Simulation summary

## NbP (niobium phosphide) (space group P-6m2, hexagonal)
PET-MAD-S 1.6 (machine-learned potential) results
cell volume V: 31.94 Å³
number of formula units Z: 1

## cubic lithium antimonide
SevenNet-l3i5+D3(BJ) (machine-learned potential) results
cell volume V: 259.8 Å³
number of atoms in the cell: 16